Simulation summary

Mn4GeSe8 [F-43m] (at 300 K) was studied in r2SCAN, where its 50% quantile of the κL-weighted phonon frequency distribution for a 100 nm grain size equals 36 cm⁻¹ and its 90% quantile of the κL-weighted phonon frequency distribution for a 100 nm grain size equals 112 cm⁻¹.

Ba2Gd2Si4O13 [C2/c] (at 300 K) was studied in r2SCAN, where its 50% quantile of the κL-weighted phonon frequency distribution for a 100 nm grain size equals 57 cm⁻¹ and its 90% quantile of the κL-weighted phonon frequency distribution for a 100 nm grain size equals 292 cm⁻¹.

BiCdO2Cl [P2_1/m] (at 300 K) was studied in r²SCAN+rVV10, where its 50% quantile of the κL-weighted phonon frequency distribution for a 100 nm grain size equals 49 cm⁻¹ and its 90% quantile of the κL-weighted phonon frequency distribution for a 100 nm grain size equals 374 cm⁻¹.

Within r²SCAN+U, SrMnSbO6 [P312] (at 600 K) is found to have a 50% quantile of the κL-weighted phonon frequency distribution for a 100 nm grain size of 65 cm⁻¹ and a 90% quantile of the κL-weighted phonon frequency distribution for a 100 nm grain size of 165 cm⁻¹.